DFT results

[r2SCAN] ilmenite-type LiTaO3 [R-3]: E_hull = 53 meV atom⁻¹, cohesive energy = 6.50 eV/atom, theoretical density = 7.01 g/cc, formation energy E_f calculated with spin–orbit coupling (SOC) = -2.891 eV/atom; vs experiment: LiTaO3 (R3c): density = 7.454 g/cm³; LiTaO3 (hexagonal, R3c): formation enthalpy = -1419.2 kJ/mol (298 K)
[r2SCAN+U] NaPuSnCl6 (sodium plutonium tin chloride) [No. 163]: E_hull = 44 meV atom⁻¹, theoretical density = 3.79 g/cc
[r2SCAN+U] BiNiB3O7 [Aem2]: E_hull = 0.0 meV atom⁻¹, theoretical density = 6.20 g/cc, formation energy E_f calculated with spin–orbit coupling (SOC) = -2.177 eV/atom
[r2SCAN] CuSeO3 (copper selenite) [No. 61]: E_hull = 0.0 meV atom⁻¹, cohesive energy = 3.78 eV/atom, theoretical density = 4.93 g/cc
[r2SCAN] double perovskite strontium yttrium tantalate: E_hull = 0.0 meV atom⁻¹, cohesive energy = 6.74 eV/atom, theoretical density = 6.38 g/cc, formation energy E_f calculated with spin–orbit coupling (SOC) = -3.469 eV/atom
[r2SCAN+rVV10] C14H18Cl2N2O2 [No. 2]: E_hull = 186 meV atom⁻¹, cohesive energy = 4.67 eV/atom, theoretical density = 1.48 g/cc
[r2SCAN] Ag2Cr2SiS6 [No. 12]: E_hull = 35 meV atom⁻¹, cohesive energy = 3.90 eV/atom, theoretical density = 4.09 g/cc
[r2SCAN+rVV10] In2S5 (indium sulfide) [No. 15]: E_hull = 81 meV atom⁻¹, cohesive energy = 3.42 eV/atom, theoretical density = 3.87 g/cc
[r2SCAN+rVV10] Cs3La2DySe6 [C2/m] (remark: 4f levels left out): E_hull = 7 meV atom⁻¹, theoretical density = 5.28 g/cc
[r2SCAN] CdZn2F6 (cadmium zinc fluoride) [No. 12]: E_hull = 39 meV atom⁻¹, cohesive energy = 3.55 eV/atom, theoretical density = 4.97 g/cc
[r2SCAN] NaCuZrSe2S [Cmcm]: E_hull = 6 meV atom⁻¹, cohesive energy = 4.41 eV/atom, theoretical density = 4.83 g/cc
[r2SCAN+U] RbFePaO5 (rubidium iron protactinium oxide) [No. 15]: E_hull = 162 meV atom⁻¹, theoretical density = 5.46 g/cc, formation energy E_f calculated with spin–orbit coupling (SOC) = -2.541 eV/atom